crystal, symmetry, case, functional, result
PdLi5, "P-62m, hexagonal", -, hybrid DFT (HSE06), lowest zone-center optical phonon frequency (negative if imaginary) 120.3 cm^-1
Mo5Ta6Sb, "Immm, orthorhombic", -, DFT (r2SCAN), EFG V_zz (Sb) 4.42 ×10²¹ V/m²; EFG asymmetry parameter η at the Sb site 0.59; magnitude of the Sb quadrupole coupling constant 58.1 MHz; frequency of the uppermost Sb NQR line 16.4 MHz
cobaltous iodate, "P2_1, monoclinic", -, DFT (r2SCAN), bulk-to-shear modulus ratio 1.75; longitudinal wave velocity 3.59 km/s; sound velocity v_T (shear mode) 2.05 km/s; mean sound velocity v_m 2.28 km/s; Debye temperature 276 K; minimum lattice thermal conductivity 0.71 W m-1 K-1
praseodymium orthoarsenate, "I4_1/a, tetragonal", electrons in the conduction band, r2SCAN+SOC, peak relaxation-time-normalized power factor at 300 K 26 ×10¹⁰ W/(m K² s); peak relaxation-time-normalized power factor at 600 K 56 ×10¹⁰ W/(m K² s); peak relaxation-time-normalized power factor at 900 K 73 ×10¹⁰ W/(m K² s)